Computed values

[DFT-HSE06] Tm(HCO2)3 (R3m), electrons: thermopower S with 1e+18 carriers/cm³ at 600 K = -670 uV/K, thermopower S with 1e+19 carriers/cm³ at 600 K = -472 uV/K, thermopower S with 1e+20 carriers/cm³ at 600 K = -278 uV/K, thermopower S with 1e+21 carriers/cm³ at 600 K = -110 uV/K
[DFT-r2SCAN] HfTaN3 (Pnma): principal component of the electric field gradient at the hafnium site = -24.8 ×10²¹ V/m², asymmetry parameter of the electric field gradient at Hf = 0.46, abs(CQ) for Hf = 2018 MHz, highest ν_NQR(Hf) = 423 MHz, principal component of the electric field gradient at the tantalum site = -21.9 ×10²¹ V/m², asymmetry parameter of the electric field gradient at Ta = 0.99
[PET-OMAD-S+D3(BJ) (machine-learned potential)] C8H6O4 (P-1), at 2 GPa: lowest optical phonon frequency at Γ (imaginary shown as negative) = 73.68 cm⁻¹
[DFT-r2SCAN] Fe6Rh5Ir (Immm): unsigned on-site spin magnetic moment (Fe, w/ SOC) = 3.42 μB, unsigned on-site spin magnetic moment (Rh, w/ SOC) = 1.11 μB, unsigned on-site spin magnetic moment (Ir, w/ SOC) = 0.97 μB, total spin moment (SOC included) = 26.33 μB per formula unit
[DFT-HSE06] γ'-MoC (P6_3/mmc), at 12 GPa: lowest optical phonon frequency at Γ (imaginary shown as negative) = 162.9 cm⁻¹
[r2SCAN+U shifted to the HSE06 gap] Cs2KU2O7 (Cmcm): RI at 589 nm (along a) = 2.00, refractive index n along [010] at λ = 589 nm = 2.02, index of refraction along c at a wavelength of 589 nm = 2.00
[r2SCAN+U] MnInO3 (P6_3/mmc): total magnetic moment per atom = 0.00 Bohr magnetons per atom
[DFT-r2SCAN] ZrPt6Sn (Fm-3m), (211)-oriented surface: E_surf = 1.88 J m⁻²
[DFT-r2SCAN] Fe3S8 (R-3): Fermi-level DOS projected onto Fe 3d orbitals (per eV per Fe atom) = 0.28, Fermi-level DOS projected onto S 3p orbitals (per eV per S atom) = 0.046
[DFT-r2SCAN] Ba3IrO6 (P4/mnc): slope of Eg versus pressure = -10.8 meV/GPa, calculated band gap volume deformation potential = 1.09 eV, calculated change in the smallest direct energy gap per unit volumetric strain = 0.83 eV, relative change in magnetic moment per unit volumetric strain, (dM/M)/(dV/V) = 0.10, bulk modulus = 101 GPa
[DFT-r2SCAN] Ra2ScO3F (I4mm): Ra-projected mean phonon frequency = 82 cm⁻¹, Sc-projected mean phonon frequency = 294 cm⁻¹, O-projected mean phonon frequency = 339 cm⁻¹, F-projected mean phonon frequency = 191 cm⁻¹
[HSE06 with spin–orbit coupling] MgBeSi2As4 (I-4), electrons: peak thermoelectric power factor per relaxation time at 300 K = 11 ×10¹⁰ W/(m K² s), peak thermoelectric power factor per relaxation time at 600 K = 37 ×10¹⁰ W/(m K² s), peak thermoelectric power factor per relaxation time at 900 K = 74 ×10¹⁰ W/(m K² s)
[DFT-r2SCAN] Na4GaVO4 (R-3m): shear elastic modulus = 21 GPa, Young modulus = 56 GPa
[DFT-r2SCAN] MgZrTi2C (P4/mmm): interband ε2 at 3 eV = 14, interband ε2 at 5 eV = 7.7
[r2SCAN+U] Ni3MnFe2O8 (Imma): total magnetic moment per atom = 0.00 Bohr magnetons per atom
[DFT-PBEsol] K3RbAu2P2 (Pm) (remark: doubtful): one-third of the trace of the high-frequency dielectric tensor = 7.065, isotropically averaged refractive index n(λ → ∞) = 2.658
[DD-RSH-CAM] rhombohedral LaOF (R-3m), V on La's site (remark: further charges may be stable): transition level ε(-/2-) measured from the VBM = 6.25 eV, transition level ε(-/2-) measured down from the CBM = 1.29 eV, transition level ε(2-/3-) measured from the VBM = 6.86 eV, transition level ε(2-/3-) measured down from the CBM = 0.68 eV
[DFT-r2SCAN] Ca2AgIn8 (P4/mmm): reflectivity at 450 nm = 76 %, reflectivity at 550 nm = 78 %, reflectivity at 633 nm = 79 %, reflectivity at 650 nm = 80 %
[DFT-HSE06] c-In2O3, pair made of gallium replacing indium and zirconium replacing indium: μ_spin(q = +1) = 0 μB
[r2SCAN+rVV10] K4GaCl5 (I4/m): electron mass parallel to the c-axis = 0.23 m_0
[DFT-r2SCAN] MoRh16Pt7 (Cm): bulk modulus K = 280 GPa
[DFT-r2SCAN] Y2Ru2Ga2C (C2/m): 44 component of the elastic stiffness tensor in Voigt notation = 79.3 GPa, 55 component of the elastic stiffness tensor in Voigt notation = 58.0 GPa, 66 component of the elastic stiffness tensor in Voigt notation = 47.6 GPa, 15 component of the elastic stiffness tensor in Voigt notation = 24.9 GPa, 25 component of the elastic stiffness tensor in Voigt notation = 12.7 GPa, 35 component of the elastic stiffness tensor in Voigt notation = -11.8 GPa
[DFT-r2SCAN] SrCa (P4/nmm): mean Bader atomic volume of strontium = 44.2 Å³
[r2SCAN+rVV10] NiC2N2Se2 (C2/m): bulk modulus K = 27 GPa